Computed values

At the r2SCAN+rVV10 level, orthorhombic K4P21I (No. 63) shows a ⟨V_Bader⟩(K) of 23.0 Å3, a ⟨V_Bader⟩(P) of 24.8 Å3 and a ⟨V_Bader⟩(I) of 66.5 Å3. According to DFT (r2SCAN), rhombohedral HfPd4Al3 (No. 166) has a ⟨V_Bader⟩(Hf) of 12.7 Å3, a ⟨V_Bader⟩(Pd) of 21.6 Å3 and a ⟨V_Bader⟩(Al) of 7.8 Å3. According to DFT (r2SCAN), monoclinic NaAuSe2 (No. 14) has a ⟨V_Bader⟩(Na) of 10.1 Å3, a ⟨V_Bader⟩(Au) of 22.9 Å3 and a ⟨V_Bader⟩(Se) of 32.1 Å3. According to DFT (r2SCAN), monoclinic ordered ZnGa1.5Al3.5 (No. 10) has a ⟨V_Bader⟩(Zn) of 17.1 Å3, a ⟨V_Bader⟩(Ga) of 20.0 Å3 and a ⟨V_Bader⟩(Al) of 15.0 Å3. According to DFT (r2SCAN), orthorhombic PtAu2Zn4 (No. 65) has a ⟨V_Bader⟩(Pt) of 21.1 Å3, a ⟨V_Bader⟩(Au) of 20.6 Å3 and a ⟨V_Bader⟩(Zn) of 12.9 Å3. At the r2SCAN+rVV10 level, monoclinic C15H18Br3ClO3 (No. 5) shows a ⟨V_Bader⟩(C) of 8.4 Å3, a ⟨V_Bader⟩(H) of 6.5 Å3, a ⟨V_Bader⟩(O) of 13.1 Å3, a ⟨V_Bader⟩(Br) of 37.1 Å3 and a ⟨V_Bader⟩(Cl) of 29.9 Å3. At the DFT (r2SCAN) level, monoclinic Th4Ge3N2 (No. 12) shows a ⟨V_Bader⟩(Th) of 23.8 Å3, a ⟨V_Bader⟩(Ge) of 31.4 Å3 and a ⟨V_Bader⟩(N) of 13.9 Å3. According to r2SCAN+rVV10, Ba4SbTe2I (P2/m) has a ⟨V_Bader⟩(Ba) of 30.4 Å3, a ⟨V_Bader⟩(Sb) of 60.8 Å3, a ⟨V_Bader⟩(Te) of 57.1 Å3 and a ⟨V_Bader⟩(I) of 53.7 Å3. According to r2SCAN+rVV10, BaGdAuSe2S (Cmcm) has a ⟨V_Bader⟩(Ba) of 26.0 Å3, a ⟨V_Bader⟩(Gd) of 16.8 Å3, a ⟨V_Bader⟩(Au) of 22.9 Å3, a ⟨V_Bader⟩(Se) of 31.5 Å3 and a ⟨V_Bader⟩(S) of 24.7 Å3. At the r2SCAN+rVV10 level, triclinic PaHCl6 (No. 2) shows a ⟨V_Bader⟩(Pa) of 17.8 Å3, a ⟨V_Bader⟩(H) of 2.6 Å3 and a ⟨V_Bader⟩(Cl) of 31.5 Å3. According to r2SCAN+rVV10, monoclinic Ca2MgSnCl8 (No. 10) has a ⟨V_Bader⟩(Ca) of 13.2 Å3, a ⟨V_Bader⟩(Mg) of 5.7 Å3, a ⟨V_Bader⟩(Sn) of 22.4 Å3 and a ⟨V_Bader⟩(Cl) of 32.6 Å3. According to r2SCAN+rVV10, monoclinic Cs3La2BiSe6 (No. 12) has a ⟨V_Bader⟩(Cs) of 38.7 Å3, a ⟨V_Bader⟩(La) of 22.5 Å3, a ⟨V_Bader⟩(Bi) of 24.6 Å3 and a ⟨V_Bader⟩(Se) of 39.0 Å3.